According to r²SCAN+rVV10, Rb2PuI4Br2 in C2/m, No. 12 has an energy above the convex hull of 23 meV atom⁻¹, a cohesive energy of 3.13 eV per atom, a density ρ of 4.91 g/cm3 and a formation energy E_f calculated with spin–orbit coupling (SOC) of -1.565 eV per atom.
At the DFT-r2SCAN level, Ti6PdAl3 in P21/m, No. 11 shows an avg. Bader charge (Ti) of 0.66 e, an avg. Bader charge (Pd) of -1.66 e and an avg. Bader charge (Al) of -0.76 e.
At the DFT-r2SCAN level, U3Ni3Sn4 in I-43d shows an avg. Bader charge (U) of 1.35 e, an avg. Bader charge (Ni) of -0.85 e and an avg. Bader charge (Sn) of -0.38 e.
At the DFT-r2SCAN level, Ga2Se5 in C2/c, No. 15 (remark: or more) shows a highest hole effective mass in any crystal direction of 50 m₀.
According to r²SCAN+rVV10, C26H8F2N4S4 in P-1 has an effective mass of electrons at an angle of 4° to the crystallographic b axis of 0.63 m₀ and an electron effective mass at 19° from [101] of 3.2 m₀.
According to PET-MAD-S 1.6 (machine-learned potential), inverse spinel magnesium orthotitanate in Imma, No. 74 ((001) in-plane biaxial strain of -1.5%) has an E_strained − E_unstrained of 3.330 meV atom⁻¹ and a direction-averaged in-plane stress σ_ip (positive for tension) of -3.385 GPa.
According to r²SCAN+rVV10, C16H18Cs2N4O12V2 in P-1 has an elastic stiffness C24 of -2.2 GPa, an elastic stiffness C25 of -1.3 GPa, an elastic stiffness C26 of 4.2 GPa, an elastic stiffness C34 of -1.6 GPa, an elastic stiffness C35 of -2.6 GPa and an elastic stiffness C36 of -0.2 GPa.
At the HSE06 + spin-orbit coupling level, CsMo3Se3 in P63/m shows a σ_a/τ (undoped, 300 K) of 0.0058 ×10¹⁸ per Ω m s, a σ_a/τ (undoped, 600 K) of 0.012 ×10¹⁸ per Ω m s, a σ_a/τ (undoped, 900 K) of 0.020 ×10¹⁸ per Ω m s, a relaxation-time-normalized electrical conductivity of the undoped crystal parallel to the c axis at 300 K of 180 ×10¹⁸ per Ω m s, a relaxation-time-normalized electrical conductivity of the undoped crystal parallel to the c axis at 600 K of 210 ×10¹⁸ per Ω m s and a relaxation-time-normalized electrical conductivity of the undoped crystal parallel to the c axis at 900 K of 220 ×10¹⁸ per Ω m s.
At the DFT-r2SCAN level, ScHf3 in Imm2, No. 44 shows a L* (CIELAB colour) of 79, a color coordinate a* of -7, a CIELAB b* of 2 and a chroma (C*_ab) of 7.
According to r²SCAN+rVV10, Zn3AlSb3 in C2/m has a density ρ of 5.41 g/cm3, an energy above the convex hull of competing phases of 25 meV atom⁻¹, a cohesive energy of 2.53 eV per atom and an electronic DOS g(E_F) of 0.01 per eV per atom.
At the DFT (LDA) level, SnTe3 in P4/nmm, No. 129 (remark: doubtful: it includes the strain energy of another functional's geometry) shows a heat of formation of -0.12 eV per atom.
According to r²SCAN+rVV10, BaMnSiSe4 in P21/m, No. 11 has a splitting between the top valence band and the next same-spin band of 0.08 eV.